First-principles data

Compound  Symmetry  Case  Method  Remark  Result
Mo6AlGe  Pm-3  -  PBEsol+DMFT  -  electronic heat capacity coefficient γ 10.872 mJ/(mol K²)
Ag2Al2TeSe3  C2  -  r2SCAN+rVV10  -  vibrational entropy (50 K) 60.8 J/(mol K); vibrational entropy (100 K) 133.6 J/(mol K); vibrational entropy (200 K) 239.2 J/(mol K); vibrational entropy (298 K) 311.2 J/(mol K); vibrational entropy (600 K) 444.8 J/(mol K); vibrational entropy (1000 K) 545.6 J/(mol K)
Y2Pd4CuAs3  P-4m2  -  r2SCAN  -  energy above hull 91 meV/atom; cohesive energy 4.54 eV/atom; states at Fermi level 0.41 per eV per atom; unenhanced Sommerfeld coefficient 9.6 mJ/(mol K²); density 8.20 g/cm³
Y5S4  R-3m  -  r2SCAN  -  energy above hull 24 meV/atom; cohesive energy 5.60 eV/atom; states at Fermi level 0.52 per eV per atom; unenhanced Sommerfeld coefficient 11.07 mJ/(mol K²); density 4.63 g/cm³
ordered Hf0.5Zr0.5O2  P2/c  -  r2SCAN  -  lowest optical phonon at the zone centre (negative if imaginary) 113.7 cm⁻¹; mean linear thermal expansion coefficient at 300 K 1.100 10⁻⁶/K; mean Grüneisen parameter at 300 K 0.283; heat capacity at constant pressure at 300 K 56.97 J/(mol K); entropy at 298.15 K 58.02 J/(mol K)
Ba3NiC4  C2/m  -  r2SCAN  -  energy above hull 19 meV/atom; cohesive energy 5.31 eV/atom; states at Fermi level 0.42 per eV per atom; unenhanced Sommerfeld coefficient 7.92 mJ/(mol K²); density 5.11 g/cm³
melt-quenched amorphous silicon calcium oxynitride (Si0.66Ca0.34O1.492N0.112)  -  -  r2SCAN+rVV10  a learned potential made the glass  vibrational entropy at 300 K 1.94 k_B per atom; zero-point energy 92.2 meV/atom
CaCuGe2  Cmcm  -  r2SCAN  -  energy above hull 21 meV/atom; cohesive energy 3.88 eV/atom; states at Fermi level 0.27 per eV per atom; unenhanced Sommerfeld coefficient 2.56 mJ/(mol K²); density 5.42 g/cm³
Nb2Cr3Fe  R-3m  -  PBEsol+DMFT  -  electronic heat capacity coefficient γ 35.238 mJ/(mol K²)
MgSnSe2  R-3m  -  r2SCAN  -  lowest optical phonon at the zone centre (negative if imaginary) 51.97 cm⁻¹; mean linear thermal expansion coefficient at 300 K 24.25 10⁻⁶/K; thermal expansion coefficient across the c axis at 300 K 21.37 10⁻⁶/K; thermal expansion coefficient along the c axis at 300 K 30.02 10⁻⁶/K; mean Grüneisen parameter at 300 K 2.610; heat capacity at constant pressure at 300 K 102.16 J/(mol K)
TiCuAgF8  P3m1  under an applied pressure of 4 GPa  PBEsol+DMFT  -  electronic heat capacity coefficient γ 36.84 mJ/(mol K²)
La4Cu4O4SeS3  P4mm  -  r2SCAN  -  vibrational entropy (50 K) 64 J/(mol K); vibrational entropy (100 K) 184 J/(mol K); vibrational entropy (200 K) 379 J/(mol K); vibrational entropy (298 K) 517 J/(mol K); vibrational entropy (600 K) 781 J/(mol K); vibrational entropy (1000 K) 981 J/(mol K)
TlP5  Pmc21  -  r2SCAN+rVV10, harmonic  -  ratio of the lowest phonon gap's upper edge to its lower (1 if there is no gap) by r2SCAN 1.04; zero-point energy by r2SCAN 45.9 meV per atom; vibrational entropy at 298 K by r2SCAN 183.6 J/(mol K)
zuktamrurite (FeP2)  -  -  r2SCAN  -  isochoric heat capacity (50 K) 2.4 J/(mol K); isochoric heat capacity (100 K) 17.4 J/(mol K); isochoric heat capacity (200 K) 46.8 J/(mol K); isochoric heat capacity (298 K) 59.7 J/(mol K); isochoric heat capacity (600 K) 70.5 J/(mol K); isochoric heat capacity (1000 K) 73.2 J/(mol K)
ZrIr6Zn5  Cmmm  -  r2SCAN  -  energy above hull 71 meV/atom; cohesive energy 5.03 eV/atom; states at Fermi level 0.38 per eV per atom; unenhanced Sommerfeld coefficient 10.7 mJ/(mol K²); density 15.3 g/cm³; formation energy with spin-orbit coupling -0.362 eV/atom
InTa3N6  Ia-3  -  PET-MAD, harmonic, on a structure that the potential relaxed and DFT didn't  -  ratio of the lowest phonon gap's upper edge to its lower (1 if there is no gap) by a learned potential 1.06; zero-point energy by a learned potential 69.7 meV per atom; vibrational entropy at 298 K by a learned potential 197 J/(mol K)